Calculated properties

MACE-MPA-0 (machine-learned potential) predicts that cubic Lu3MgN in Pm-3m has a lowest q = 0 optical phonon frequency ν_opt (minus sign if imaginary) of 80.99 1/cm.
PET-OMat-S (machine-learned potential) gives Cd5SnS4Te2 in P3m1 (on the lattice of Cd5ZnS4Te2) a lowest q = 0 optical phonon frequency ν_opt (minus sign if imaginary) of -29.53 1/cm.
HSE06 gives orthorhombic nickel disilicide in Pnnm (in the PtSi2 lattice) a lowest q = 0 optical phonon frequency ν_opt (minus sign if imaginary) of 86.37 1/cm.
GGA-PBEsol gives SrRhGa in P4/nmm (+1.5% biaxial strain in the (001) plane, other dimensions held) a lowest q = 0 optical phonon frequency ν_opt (minus sign if imaginary) of 91.15 1/cm.